{"compound": "Ta3NbAs4Se4", "space_group": "C2", "method": "DFT-r2SCAN", "average bond length from Ta to its 9 closest atoms [Å]": 2.746, "average bond length from Nb to its 9 closest atoms [Å]": 2.753}